formula & space group & theory & remark & result \\
\hline
cubic PdTiF$_{6}$ & Fm-3m, cubic & r²SCAN & - & net magnetic moment 0.00 μB per formula unit \\
CsCl-type RbF & - & r2SCAN+rVV10 & - & total magnetic moment per formula unit 0.00 μB \\
Ti3Rh2CoAl3 & P-62m & r2SCAN+rVV10 & - & magnetic moment 0.50 μB per formula unit \\
monoclinic RbSr$_{2}$AsI$_{2}$ & C2/m, monoclinic & r²SCAN & - & net magnetic moment 0.00 μB per formula unit \\
rhombohedral ZnIn2S4 & R3m & r2SCANh & - & net moment per formula unit 0.00 μB \\
hexagonal Hf$_{4}$SnB$_{2}$Te & P-6m2, hexagonal & r²SCAN & - & total spin moment per formula unit 0.00 μB \\
tetragonal MnFeNi$_{6}$ & P4/mmm, tetragonal & LDA & - & total spin moment per formula unit 9.32 μB \\
CuBe15S16 & I-42m & r²SCAN & the magnetic order is undecided & magnetic moment 1.00 μB per formula unit \\